DFT results

Formula	Space group	System	Functional	Remark	Result
TbPtSn	Pnma	-	r²SCAN	-	electrons per atom (filled shells, Sn 5p) 2.9; band centre from the Fermi level (filled shells, Sn 5p) -3.12 eV
non-crystalline ZnAlSiSnOx (Zn:Al:Si:Sn = 65:14:13:8)	-	-	r²SCAN+rVV10	a learned potential made the glass	electronic dielectric constant 3.56; static dielectric constant 11.8
DyCrO₄ zircon (101)	-	outermost layer O, subsurface CrO and O	r²SCAN	-	tensile surface stress averaged over directions 0.5 N/m
Sr₃P₆O₆N₈	P3̄	n-type carriers	r²SCAN+SOC	-	highest power factor over relaxation time (with a coefficient of at least 100 microvolt per K, 300 K) 3.2 ×10¹⁰ W/(m K² s)
palladium boride Pd₂B	Pnnm	-	r²SCAN	-	work of adhesion to MgO(001) by r2SCAN 0.65 J/m²
magnesium cadmium oxide MgCd₂O₃	Cc	-	r²SCAN	-	nearest neighbours (Mg–O) 1.96 Å; nearest neighbours (Cd–O) 2.19 Å
barium platinum germanide BaPtGe₃	I4mm	(101) surface plane, outermost layer half a plane of Ba, subsurface Ge and Pt and, on the other side, outermost layer half a plane of Ba, subsurface Ge and Ge	r²SCAN	-	mean surface energy 0.86 J/m²; mean tensile surface stress averaged over directions 1.7 N/m
NbMoS4	Pm	-	r²SCAN+rVV10	-	field gradient Vzz (Nb) -6.64 ×10²¹ V/m²; field gradient's asymmetry (Nb) 0.13; quadrupole coupling size (Nb) 51.4 MHz; highest NQR line (Nb) 8.56 MHz; field gradient Vzz (Mo) -6.80 ×10²¹ V/m²; field gradient's asymmetry (Mo) 0.10
NpN	Fm-3m	-	PET-OMat-S (machine-learned potential)	-	volume 14 Å³/atom
monolayer MoTe₂ on a CuZn(110) electrode	-	-	r²SCAN+rVV10	-	unrelaxed work of separation 0.680 J/m²; spacing 2.723 Å; work function of the contact 4.823 eV; change of vacuum level on adding the sheet -0.633 eV
SnNbTe2	P-6m2	-	r²SCAN+rVV10	-	colour CIELAB (L*) 72; colour CIELAB (a*) 3; colour CIELAB (b*) 2; colour CIELAB (C*) 4
niobium nickel germanide NbNiGe	I4/mmm	-	PBEsol	-	formation energy -0.5 eV/atom
warwickite-type MgScO(BO₃)	-	at T = 600 K	r²SCAN	-	lattice thermal conductivity within one 100 nm grain (a) 2.7 W/(m K); lattice thermal conductivity within one 100 nm grain (b) 3.8 W/(m K); lattice thermal conductivity within one 100 nm grain (c) 2.8 W/(m K)
ordered SbScSe₁.₅S₀.₅Te	Cm	-	HSE06+D3(BJ)	-	volume 26 Å³/atom
GaAsSiSe	P3m1	-	PBEsol+D3	-	calculated smallest direct gap 0.875 eV
BaInNb2N5	P21	-	r²SCAN	-	calculated least direct gap 2.19 eV